| formula | symmetry | case | theory | remark | result |
|---|---|---|---|---|---|
| LaTlK$_{2}$Cl$_{6}$ | P2$_{1}$/c | - | r2SCAN+rVV10 | - | energy above the ground-state hull 68 meV/atom; atomisation energy per atom 3.90 eV/atom; crystal density 3.29 g/cm³; formation energy E$_{f}$ calculated with spin–orbit coupling (SOC) -2.252 eV/atom |
| amorphous 34.5SiO$_{2}$-14.9Ga$_{2}$O$_{3}$-28.7ZnO-21.8WO$_{3}$ (mol%) | - | - | r2SCAN+rVV10 | a learned potential made the glass | vibrational specific heat (harmonic, T = 100 K) 0.201 J g⁻¹ K⁻¹; vibrational specific heat (harmonic, T = 150 K) 0.290 J g⁻¹ K⁻¹; vibrational specific heat (harmonic, T = 200 K) 0.359 J g⁻¹ K⁻¹; vibrational specific heat (harmonic, T = 250 K) 0.414 J g⁻¹ K⁻¹; vibrational specific heat (harmonic, T = 300 K) 0.457 J g⁻¹ K⁻¹; vibrational specific heat (harmonic, T = 400 K) 0.518 J g⁻¹ K⁻¹ |
| a-Ti$_{33.33}$O$_{66.67}$ | - | - | r2SCAN+rVV10 | a learned potential made the glass | vibrational specific heat (harmonic, T = 100 K) 0.236 J g⁻¹ K⁻¹; vibrational specific heat (harmonic, T = 150 K) 0.391 J g⁻¹ K⁻¹; vibrational specific heat (harmonic, T = 200 K) 0.516 J g⁻¹ K⁻¹; vibrational specific heat (harmonic, T = 250 K) 0.611 J g⁻¹ K⁻¹; vibrational specific heat (harmonic, T = 300 K) 0.680 J g⁻¹ K⁻¹; vibrational specific heat (harmonic, T = 400 K) 0.770 J g⁻¹ K⁻¹ |
| Sn$_{2}$S$_{3}$O$_{12}$ | P-1 | missing oxygen atom (V$_\text{O}$), site 2i at 0.32 0.39 0.86, in the growth that favours it most | r2SCAN+rVV10 with HSE06 band edges | further charges may be stable; From another starting structure this defect rearranged the whole cell, so a lower form exists, its energies are upper limits, and its levels may be wrong | E$_{form}$ at the VBM (q = +2) -1.01 eV; E$_{form}$ at the VBM (q = +1) 0.00 eV; E$_{form}$ at the VBM (q = 0) 0.68 eV |
| C$_{9}$H$_{10}$N$_{4}$O$_{3}$ | P-1 | - | r2SCAN+rVV10 | - | compression modulus 13 GPa |
| Sn$_{2}$ZnO$_{5}$ | Cmcm | aluminum on the zinc site (Al$_\text{Zn}$), in the growth that favours it most | r2SCAN with HSE06 band edges | further charges may be stable | E$_{form}$ at the VBM (q = +1) -2.31 eV |
| CsZnBe3F9 | P-6c2 | - | DFT (r2SCAN) | - | conduction-band effective mass 0.61 mₑ |
| Tutton salt K$_{2}$Ni(SO$_{4}$)$_{2}$·6H$_{2}$O | - | (001) slab, outermost layer H, subsurface a half-occupied layer of H, OH, 2 O, KH and SO$_{2}$H, from the bulk band edges | hybrid DFT (HSE06) | - | surface electron affinity χ 1.1 eV |
| ZnHoCsSe$_{3}$ | Cmcm | at 600 K | r2SCAN+rVV10 | - | phonon frequency below which 50% of the heat is carried 39 cm^-1; phonon frequency below which 90% of the heat is carried 105 cm^-1 |
| Be$_{6}$Cu | R-3 | spin-orbit: if heavy | r2SCAN with the coupling to phonons | - | linear specific heat coefficient γ$_{el}$ (r2SCAN, incl. any SOC correction) 2.38 mJ/(mol K²) |
| Cs$_{2}$CuBr$_{4}$ (cesium tetrabromocuprate) | Pnma | - | r2SCAN+U+rVV10 | - | per-atom electron population of the occupied Cs(5p) states 6.0; band center ε_5p − E$_{VBM}$ of occupied Cs states -6.80 eV; per-atom electron population of the occupied Cu(3d) states 9.4; band center ε_3d − E$_{VBM}$ of occupied Cu states -3.36 eV; per-atom electron population of the occupied Br(4p) states 5.6; band center ε_4p − E$_{VBM}$ of occupied Br states -1.33 eV |
| Ba3Al4O9 | P-1 | K on Ba's site, site 2i at 0.3 0.22 0.46, in the growth that favours it most | r2SCAN with HSE06 band edges | further charges may be stable | E$_{form}$ at the VBM (q = 0) 1.30 eV; E$_{form}$ at the VBM (q = -1) 2.96 eV |
| SnGeSe2 | Pmn21 | - | r2SCAN+rVV10 | - | elastic stiffness C11 82.2 GPa; elastic stiffness C12 12.2 GPa; elastic stiffness C13 31.9 GPa; elastic stiffness C22 50.8 GPa; elastic stiffness C23 15.0 GPa; elastic stiffness C33 35.9 GPa |
| Sc$_{3}$YP$_{4}$ | Cmmm | - | DFT (r2SCAN) | - | unscreened Drude ħω_p 2.38 eV; energy of the lowest plasmon mode 0.60 eV; transparency bandwidth above the plasmon resonance 0.26 eV; total solar absorptance of an opaque surface 59 %; VLT (10 nm film) 34 %; width of the energy range where the principal components of Re ε differ in sign 0.00 eV |
| Cs4PbO4 | P21/c | (001) surface, ending in 2 Cs over O, from the bulk band edges | hybrid DFT (HSE06) | - | surface ionization potential (IP) 3.8 eV |
| ScCoAl2 | Pnma | - | DFT (r2SCAN) | - | mean atoms-in-molecules (AIM) basin volume for Sc 11.5 Å^3; mean atoms-in-molecules (AIM) basin volume for Co 28.2 Å^3; mean atoms-in-molecules (AIM) basin volume for Al 11.4 Å^3 |
| Ga$_{3}$PtZr$_{3}$ | C2/m | - | DFT (r2SCAN) | - | N(E$_{F}$) 0.47 per eV per atom |
| MnNiCa$_{3}$O$_{6}$ | R-3c | - | r2SCAN+U and HSE06 | - | frequency ω of the strongest infrared-active mode 281 cm^-1; integrated intensity of the strongest infrared absorption band 1535 km/mol; total infrared intensity 8578 km/mol; highest polar LO phonon frequency 690 cm^-1 |
| Ba(IO$_{3}$)$_{2}$ (barium iodate) | P2$_{1}$ | - | r2SCAN+rVV10 | - | magnetic moment per atom 0.0 μB per atom |
| ZnSnAs$_{2}$(110) (I-42d)/BeTe(110) (F-43m) | - | - | r2SCAN+rVV10 | - | reversible work per unit area to separate the interface into two free surfaces 1.33 J m⁻²; shortest cross-interface distance d$_{min}$ 2.21 Å; interfacial dipole 0.05 eV |
| Zn$_{8}$Cu$_{3}$Sc$_{3}$ | Immm | - | DFT (r2SCAN) | - | optical dielectric constant (real part, 633 nm) -10; imaginary relative permittivity (2nk) at 633 nm 15 |
| CuRbTe | P-6m2 | - | r2SCAN+rVV10 | - | energy above the ground-state hull 14 meV/atom; atomisation energy per atom 3.16 eV/atom; crystal density 5.06 g/cm³; formation energy E$_{f}$ calculated with spin–orbit coupling (SOC) -0.668 eV/atom |
| Ni$_{2}$AgTeO$_{6}$ | P1 | at 600 K | r2SCAN+U | - | κ$_{L}$ along a in a single 100 nm grain 2.5 W m-1 K-1; single-grain lattice thermal conductivity κ$_{l}$ (b axis, 100 nm grain) 2.2 W m-1 K-1; single-grain lattice thermal conductivity κ$_{l}$ (c axis, 100 nm grain) 2.2 W m-1 K-1 |
| Al$_{4}$W$_{2}$Sc | I4/mmm | - | hybrid DFT (HSE06) | without LO-TO splitting | highest optical phonon frequency at Γ 444 cm^-1 |
| AgYSr$_{2}$Te$_{4}$ | P2/m | - | DFT (r2SCAN) | without LO-TO splitting | highest optical phonon frequency at Γ 170 cm^-1 |
| C9H16B9CoP2 | P-1 | - | r2SCAN + spin-orbit coupling | - | spin splitting of the valence band 0.00 meV; α (VB spin splitting) 0.00 eV Å; conduction-band spin splitting 0.00 meV; k-linear conduction-band spin-splitting coefficient 0.00 eV Å |
| Ti3CoIr2Al6 | Cmmm | - | OFR2 | - | mean density of states in a window of roughly ±0.4 eV centred on E$_{F}$ 0.645 states/eV per atom |
| cubic perovskite MoBaO$_{3}$ | Pm-3m | - | rev-vdW-DF2 | - | mean density of states in a window of roughly ±0.4 eV centred on E$_{F}$ 0.408 states/eV per atom |
| Au$_{2}$PdMg$_{2}$ | C2/m | - | DFT (r2SCAN) | - | EFG tensor eigenvalue V$_{zz}$ for Mg 0.78 ×10²¹ V/m²; quadrupole asymmetry parameter for magnesium 0.06; Mg NQCC (absolute value) 3.73 MHz; Mg NQR frequency ν$_{NQR}$ (highest line) 1.12 MHz; EFG tensor eigenvalue V$_{zz}$ for Pd -6.22 ×10²¹ V/m²; quadrupole asymmetry parameter for palladium 0.07 |
| Al$_{0.3125}$Ga$_{0.6875}$P/Al$_{0.1875}$Ga$_{0.8125}$P on a (001) In$_{0.0625}$Ga$_{0.9375}$P substrate | - | - | HSE06 + spin-orbit coupling | - | CBO (Al$_{0.1875}$Ga$_{0.8125}$P relative to Al$_{0.3125}$Ga$_{0.6875}$P) 0.088 eV; VBO (Al$_{0.3125}$Ga$_{0.6875}$P relative to Al$_{0.1875}$Ga$_{0.8125}$P) -0.076 eV; calculated band gap E$_{g}$ of Al$_{0.3125}$Ga$_{0.6875}$P 2.195 eV; calculated band gap E$_{g}$ of Al$_{0.1875}$Ga$_{0.8125}$P 2.207 eV |
| WRb$_{2}$As$_{2}$O$_{9}$ | P-1 | - | DFT (r2SCAN) | - | energy above the ground-state hull 0.0 meV/atom; atomisation energy per atom 4.78 eV/atom; crystal density 4.59 g/cm³; formation energy E$_{f}$ calculated with spin–orbit coupling (SOC) -1.868 eV/atom |
| PtMn$_{2}$Ge | P4/mmm | - | r2SCAN+rVV10 | - | mean density of states in a window of roughly ±0.2 eV centred on E$_{F}$ 0.536 states/eV per atom; average v$_{F}$ 4.692 10⁵ m/s; spin polarisation in the vicinity of the Fermi level 14.20 %; largest atomic spin magnetic moment 3.947 μB |